DFT results

We ran r²SCAN on Ba5In (P4/mmm) and found that its electronic DOS at the Fermi energy is 0.46 per eV per atom.

We ran r²SCAN on Ir5Co (Amm2) and found that its electronic DOS at the Fermi energy is 0.98 per eV per atom.

We ran r²SCAN on WNb3S6 (P6322) and found that its electronic DOS at the Fermi energy is 0.18 per eV per atom.

We ran r²SCAN on TaLaB4 (P6/mmm) and found that its electronic DOS at the Fermi energy is 0.15 per eV per atom.